Simulation summary

amorphous Zr84Al16 oxide by r2SCAN+rVV10 (remark: a learned potential made the glass) -> harmonic specific heat at 100 K 0.179 J/g·K, harmonic specific heat at 150 K 0.287 J/g·K, harmonic specific heat at 200 K 0.374 J/g·K, harmonic specific heat at 250 K 0.438 J/g·K, harmonic specific heat at 300 K 0.485 J/g·K, harmonic specific heat at 400 K 0.545 J/g·K
amorphous Ti–Te–O (9.7 at.% Ti, 23.7 at.% Te and 66.7 at.% O) by r2SCAN+rVV10 (remark: a learned potential made the glass) -> harmonic specific heat at 500 K 0.492 J/g·K, harmonic specific heat at 600 K 0.507 J/g·K